crystal  symmetry  system  functional  remark  result  observed
CrVO3  P1  -  r²SCAN+U shifted to the HSE06 gap  -  refractive index at 589 nm (at 37° from b) 2.43; refractive index at 589 nm (at 44° from a) 2.49; refractive index at 589 nm (at 44° from c) 2.54  -
yttrium oxytelluride (Y2O2Te)  I4/mmm, no. 139  -  r²SCAN  -  bulk modulus 86 GPa  -
CsInO8W2  P-3m1, no. 164  -  PBEsol  -  mean electronic relative permittivity 2.846; long-wavelength refractive index (mean over directions) 1.687; birefringence (extraordinary less ordinary index) -0.043  -
HfPd6Sn  P4/mmm, no. 123  -  r²SCAN  -  colour CIELAB (L*) 81; colour CIELAB (a*) -1; colour CIELAB (b*) -4; colour CIELAB (C*) 4  -
Y3IrO6  R-3  Ir on Y's site  r²SCAN with HSE06 band edges  -  transition level above valence band (+1/0) 1.12 eV; transition level below conduction band (+1/0) 2.73 eV; transition level above valence band (0/-1) 1.12 eV; transition level below conduction band (0/-1) 2.73 eV; transition level above valence band (-1/-2) 1.95 eV; transition level below conduction band (-1/-2) 1.91 eV  -
Pd5Zr  Cmmm, no. 65  -  r²SCAN  -  interband ε2 (0.5 eV) 38; interband ε2 (0.75 eV) 37; interband ε2 (1 eV) 39; interband ε2 (1.25 eV) 30; interband ε2 (1.5 eV) 25; interband ε2 (2 eV) 26  -
Sr3Ga3Ge2NbO14  P321  at 300 K  r²SCAN  -  lattice thermal conductivity (a) 1.6 W/(m K); lattice thermal conductivity (b) 1.6 W/(m K); lattice thermal conductivity (c) 2.3 W/(m K)  -
Cs3Ce2PuTe6  C2/m  -  r²SCAN+rVV10  -  mean Bader charge (Cs) 0.76 e; mean Bader charge (Ce) 1.72 e; mean Bader charge (Pu) 1.64 e; mean Bader charge (Te) -1.23 e  -
S3SbTl  Cmc2_1, no. 36  -  rVV10  -  volume 25.3 Å³ per atom  -
SrAgSn3  I4mm  -  r²SCAN+rVV10  -  net moment 0.00 μB per atom  -
(001)-oriented GaReW3 surface  P4/nmm, no. 129  -  r²SCAN  -  surface energy 1.59 J/m²  -
GeO6SnV  P4_2nm, no. 102  -  r²SCAN+U  -  energy above hull 24 meV/atom; density 6.02 g/cm³; formation energy with spin-orbit coupling -2.092 eV/atom  -
AuBa2CaSr  P4/mmm, no. 123  -  r²SCAN  metallic, and in good metals electrons carry most of the heat  electronic thermal conductivity by Wiedemann Franz at 300 K 19 W/(m K); bulk over shear modulus 1.96; longitudinal sound speed 2.76 km/s; transverse sound speed 1.52 km/s; mean sound speed 1.70 km/s; Debye temperature 137 K; minimum lattice thermal conductivity 0.24 W/(m K)  -
IrMnNi2  I-4m2, no. 119  -  r²SCAN+SOC  -  magnetic anisotropy constant -10.9 MJ/m³; magnetic anisotropy energy -1.6 meV per magnetic atom  -
Ce3ZnAlS7  P63  at 600 K  r²SCAN  -  lattice thermal conductivity within one 100 nm grain (a) 0.72 W/(m K); lattice thermal conductivity within one 100 nm grain (b) 0.72 W/(m K); lattice thermal conductivity within one 100 nm grain (c) 0.95 W/(m K)  -
In5SnSb2AsTe  P1  +1% biaxial strain in the (001) plane  PET-OMat-S+D3(BJ) (machine-learned potential)  -  energy relative to the unstrained cell 1.129 meV/atom; mean in-plane stress, positive in tension 0.541 GPa  -
IrTe4V  Cm, no. 8  -  r²SCAN+rVV10  -  log moment slope with log volume 0.76; hydrostatic bulk modulus 37.2 GPa  -
CaCl6In2Mg  R-3, no. 148  -  r²SCAN+rVV10  -  field gradient Vzz (Ca) 0.95 ×10²¹ V/m²; field gradient's asymmetry (Ca) 0.00; quadrupole coupling size (Ca) 0.941 MHz; highest NQR line (Ca) 0.202 MHz; field gradient Vzz (Mg) 0.048 ×10²¹ V/m²; field gradient's asymmetry (Mg) 0.00  -
FeC4PH12Br4  F-43m, no. 216  -  r²SCAN+rVV10  -  mean field temperature 29 K; Curie Weiss temperature -88 K; magnon bandwidth 6.1 meV; fastest magnon speed 5.1 km/s  -
Bi2Ca2Mg  Cmc2_1, no. 36  at 300 K  r²SCAN+rVV10  -  lattice thermal conductivity 1.2 W/(m K); isotopically pure lattice thermal conductivity 1.2 W/(m K); lattice thermal conductivity in 100 nm grains 0.84 W/(m K); lattice thermal diffusivity 0.93 mm²/s; isochoric heat capacity 1.28 MJ/(m³ K); heat capacity weighted anharmonic linewidth percent of frequency 3.5  -
Ba3Pt4Sb4  Immm, no. 71  -  r²SCAN+rVV10  -  states at the Fermi level per eV per atom of its element (Ba 5d) 0.21; states at the Fermi level per eV per atom of its element (Pt 5d) 0.27; states at the Fermi level per eV per atom of its element (Sb 5s) 0.033; states at the Fermi level per eV per atom of its element (Sb 5p) 0.35  -
LiPdPt6  Fm-3m, no. 225  -  r²SCAN  -  plasma frequency 6.28 eV; rms Fermi velocity 4.46 ×10⁵ m/s; resistivity times mean free path 6.47 ×10⁻¹⁶ Ω m²  -
Ge2In2S3  P222_1, no. 17  -  r²SCAN+rVV10  -  volume 24.9 Å³ per atom  -
AsBa4Br2Sb  P2/m, no. 10  -  HSE06  -  calculated band gap 1.44 eV  -
LiPdIn2  Fm-3m  -  r²SCAN  -  electrons per atom (filled shells, Pd 4d) 9.3; band centre from the Fermi level (filled shells, Pd 4d) -3.54 eV; electrons per atom (filled shells, In 5s) 1.1; band centre from the Fermi level (filled shells, In 5s) -6.27 eV; electrons per atom (filled shells, In 5p) 2.3; band centre from the Fermi level (filled shells, In 5p) -3.37 eV  -
In4MnSe8Zn  P-4, no. 81  -  r²SCAN+rVV10  -  electron density of states mass 0.17 m_e; effective density of conduction states at 300 K 1.8e+18 per cm³; distance to the next conduction band of its spin 0.76 eV; hole mass 1.5 m_e; hole density of states mass 2.1 m_e; effective density of valence states at 300 K 7.6e+19 per cm³  -
BaF4Fe  Cmc2_1, no. 36  -  r²SCAN+U  -  Neel temperature 29 K; mean field temperature 72 K; Curie Weiss temperature -73 K; magnon bandwidth 9.3 meV; fastest magnon speed 4.8 km/s  Néel temperature = 54.2 K (single crystal)
La7Pt4Ru  Cm, no. 8  -  r²SCAN  -  elastic constant (C11) 87.5 GPa; elastic constant (C12) 50.9 GPa; elastic constant (C13) 42.7 GPa; elastic constant (C22) 87.4 GPa; elastic constant (C23) 40.0 GPa; elastic constant (C33) 82.0 GPa  -
La4S2SbTe  Imma, no. 74  -  r²SCAN+rVV10  -  energy of formation -2.06 eV per atom  -
indium iodate (In(IO3)3)  R-3, no. 148  -  r²SCAN+rVV10  -  rms displacement at 298 K (In, c) 0.098 Å; rms displacement at 298 K (In, perpendicular to c) 0.099 Å; rms displacement at 298 K (I, c) 0.124 Å; rms displacement at 298 K (I, perpendicular to c) 0.101 Å; rms displacement at 298 K (O, c) 0.129 Å; rms displacement at 298 K (O, perpendicular to c) 0.132 Å  -
lead dioxide (PbO2)  Pnma, no. 62  Ta substitutional on Pb (Ta_{Pb}), 1 in 8  vdW-DF-cx  -  density of states within about 0.4 eV of the Fermi level 0.093 states/eV per atom  -
Ba2Cu2RhF12  P-1  -  r²SCAN+U  -  largest spin moment within a sphere 0.81 μB  -